| Crystal | Symmetry | Functional | Result |
|---|---|---|---|
| KCrHfS4 | Pm | DFT (r2SCAN) | electron DOS effective mass 3.2 m_0; effective DOS N_c (T = 300 K) 1.4e+20 per cm³; gap to the next-higher conduction band in the same spin channel 0.06 eV; effective mass (holes) 0.87 m_0; valence-band density-of-states effective mass 2.0 m_0; hole effective density of states (Nv) at 300 K 7.3e+19 per cm³ |
| Sr2HfVO6 | C2/m | r²SCAN+U | electron DOS effective mass 2.1 m_0; effective DOS N_c (T = 300 K) 7.9e+19 per cm³; gap to the next-higher conduction band in the same spin channel 0.11 eV; effective mass (holes) 8.6 m_0; valence-band density-of-states effective mass 19 m_0; hole effective density of states (Nv) at 300 K 2e+21 per cm³ |
| YCrO4 | I41/a | r²SCAN+U | electron DOS effective mass 2.4 m_0; effective DOS N_c (T = 300 K) 9.3e+19 per cm³; gap to the next-higher conduction band in the same spin channel 0.97 eV; effective mass (holes) 6.0 m_0; valence-band density-of-states effective mass 13 m_0; hole effective density of states (Nv) at 300 K 1.2e+21 per cm³ |
| C4H7N3O4S | P2_1/c | r²SCAN+rVV10 | electron DOS effective mass 7.2 m_0; effective DOS N_c (T = 300 K) 4.8e+20 per cm³; energy separation to the next conduction band 0.00 eV; effective mass (holes) 4.8 m_0; valence-band density-of-states effective mass 8.7 m_0; hole effective density of states (Nv) at 300 K 6.4e+20 per cm³ |
| Ru2TiSi | Fm-3m | DFT (r2SCAN) | electron DOS effective mass 0.95 m_0; effective DOS N_c (T = 300 K) 2.3e+19 per cm³; energy separation to the next conduction band 0.39 eV; effective mass (holes) 0.23 m_0; valence-band density-of-states effective mass 0.54 m_0; hole effective density of states (Nv) at 300 K 9.8e+18 per cm³ |
| Tl2UPuSe4 | P2/m | r²SCAN+rVV10 | electron DOS effective mass 5.7 m_0; effective DOS N_c (T = 300 K) 3.4e+20 per cm³; gap to the next-higher conduction band in the same spin channel 0.07 eV; effective mass (holes) 6.5 m_0; valence-band density-of-states effective mass 4.2 m_0; hole effective density of states (Nv) at 300 K 2.2e+20 per cm³ |
| Cs3AuHF | P2_1/m | r²SCAN+rVV10 | electron DOS effective mass 1.1 m_0; effective DOS N_c (T = 300 K) 2.7e+19 per cm³; energy separation to the next conduction band 0.00 eV; effective mass (holes) 2.5 m_0; valence-band density-of-states effective mass 4.9 m_0; hole effective density of states (Nv) at 300 K 2.7e+20 per cm³ |
| Cs3Bi2F9 | P321 | DFT (r2SCAN) | electron DOS effective mass 6.8 m_0; effective DOS N_c (T = 300 K) 4.5e+20 per cm³; energy separation to the next conduction band 0.01 eV; effective mass (holes) 1.5 m_0; valence-band density-of-states effective mass 1.7 m_0; hole effective density of states (Nv) at 300 K 5.6e+19 per cm³ |
| K2NaLaBr6 | P21/c | r²SCAN+rVV10 | electron DOS effective mass 40 m_0; effective DOS N_c (T = 300 K) 6.3e+21 per cm³; energy separation to the next conduction band 0.00 eV; effective mass (holes) 7.6 m_0; valence-band density-of-states effective mass 9.7 m_0; hole effective density of states (Nv) at 300 K 7.6e+20 per cm³ |
| C5H8N4O3 | P2_1 | r²SCAN+rVV10 | electron DOS effective mass 7.0 m_0; effective DOS N_c (T = 300 K) 4.7e+20 per cm³; energy separation to the next conduction band 0.00 eV; effective mass (holes) 7.4 m_0; valence-band density-of-states effective mass 7.5 m_0; hole effective density of states (Nv) at 300 K 5.1e+20 per cm³ |
| BaCaHgSb2 | Cmc21 | r²SCAN+rVV10 | electron DOS effective mass 0.48 m_0; effective DOS N_c (T = 300 K) 8.4e+18 per cm³; energy separation to the next conduction band 0.33 eV; effective mass (holes) 0.26 m_0; valence-band density-of-states effective mass 0.30 m_0; hole effective density of states (Nv) at 300 K 4.1e+18 per cm³ |
| Nd2O2(O2) | C2/m | DFT (r2SCAN) | electron DOS effective mass 1.6 m_0; effective DOS N_c (T = 300 K) 5e+19 per cm³; energy separation to the next conduction band 0.60 eV; effective mass (holes) 1.6 m_0; valence-band density-of-states effective mass 3.5 m_0; hole effective density of states (Nv) at 300 K 1.7e+20 per cm³ |
| vanadium(II) phosphate | P2_1/c | r²SCAN+U | electron DOS effective mass 0.57 m_0; effective DOS N_c (T = 300 K) 1.1e+19 per cm³; gap to the next-higher conduction band in the same spin channel 0.42 eV; valence-band density-of-states effective mass 30 m_0; hole effective density of states (Nv) at 300 K 4.1e+21 per cm³; VB1–VB2 splitting in the spin channel of the VBM 0.00 eV |
| Cs4HSeCl | I4mm | r²SCAN+rVV10 | electron DOS effective mass 0.45 m_0; effective DOS N_c (T = 300 K) 7.7e+18 per cm³; energy separation to the next conduction band 0.55 eV; effective mass (holes) 2.3 m_0; valence-band density-of-states effective mass 3.4 m_0; hole effective density of states (Nv) at 300 K 1.6e+20 per cm³ |
| Ba3SrTi4O12 | I4mm | DFT (r2SCAN) | electron DOS effective mass 1.3 m_0; effective DOS N_c (T = 300 K) 3.7e+19 per cm³; energy separation to the next conduction band 0.32 eV; effective mass (holes) 1.5 m_0; valence-band density-of-states effective mass 3.0 m_0; hole effective density of states (Nv) at 300 K 1.3e+20 per cm³ |
| LiAl(PO4)(OH) | P-1 | DFT (r2SCAN) | electron DOS effective mass 0.52 m_0; effective DOS N_c (T = 300 K) 9.3e+18 per cm³; energy separation to the next conduction band 2.68 eV; effective mass (holes) 4.2 m_0; valence-band density-of-states effective mass 7.9 m_0; hole effective density of states (Nv) at 300 K 5.6e+20 per cm³ |
| Na2LiAlAs2 | Ibam | DFT (r2SCAN) | electron DOS effective mass 0.81 m_0; effective DOS N_c (T = 300 K) 1.8e+19 per cm³; energy separation to the next conduction band 0.68 eV; effective mass (holes) 0.94 m_0; valence-band density-of-states effective mass 2.3 m_0; hole effective density of states (Nv) at 300 K 8.8e+19 per cm³ |
| strontium magnesium tetrafluoride | P2_1 | DFT (r2SCAN) | electron DOS effective mass 0.55 m_0; effective DOS N_c (T = 300 K) 1e+19 per cm³; energy separation to the next conduction band 0.37 eV; effective mass (holes) 10 m_0; valence-band density-of-states effective mass 11 m_0; hole effective density of states (Nv) at 300 K 9.1e+20 per cm³ |
| Na2Ca3PaS6 | C2/m | DFT (r2SCAN) | electron DOS effective mass 0.97 m_0; effective DOS N_c (T = 300 K) 2.4e+19 per cm³; gap to the next-higher conduction band in the same spin channel 0.14 eV; energy distance to the bottom of the conduction band of opposite spin 0.15 eV; valence-band density-of-states effective mass 15 m_0; hole effective density of states (Nv) at 300 K 1.4e+21 per cm³ |
| AgPbCuO4 | Imma | DFT (r2SCAN) | electron DOS effective mass 4.4 m_0; effective DOS N_c (T = 300 K) 2.3e+20 per cm³; energy separation to the next conduction band 0.00 eV; effective mass (holes) 1.6 m_0; valence-band density-of-states effective mass 3.3 m_0; hole effective density of states (Nv) at 300 K 1.5e+20 per cm³ |
| GaAtBr | P1 | r²SCAN+rVV10 | electron DOS effective mass 0.56 m_0; effective DOS N_c (T = 300 K) 1e+19 per cm³; energy separation to the next conduction band 1.28 eV; effective mass (holes) 1.0 m_0; valence-band density-of-states effective mass 1.9 m_0; hole effective density of states (Nv) at 300 K 6.4e+19 per cm³ |
| calcite-type indium(III) borate | - | DFT (r2SCAN) | electron DOS effective mass 0.46 m_0; effective DOS N_c (T = 300 K) 7.8e+18 per cm³; energy separation to the next conduction band 3.39 eV; effective mass (holes) 1.8 m_0; valence-band density-of-states effective mass 6.5 m_0; hole effective density of states (Nv) at 300 K 4.2e+20 per cm³ |
| Ca5As8 | C2/m | r²SCAN+rVV10 | electron DOS effective mass 0.99 m_0; effective DOS N_c (T = 300 K) 2.5e+19 per cm³; energy separation to the next conduction band 0.17 eV; effective mass (holes) 0.45 m_0; valence-band density-of-states effective mass 0.55 m_0; hole effective density of states (Nv) at 300 K 1e+19 per cm³ |
| Rb2BaCu2H6 | C2/m | DFT (r2SCAN) | electron DOS effective mass 0.64 m_0; effective DOS N_c (T = 300 K) 1.3e+19 per cm³; energy separation to the next conduction band 1.62 eV; effective mass (holes) 3.1 m_0; valence-band density-of-states effective mass 7.5 m_0; hole effective density of states (Nv) at 300 K 5.1e+20 per cm³ |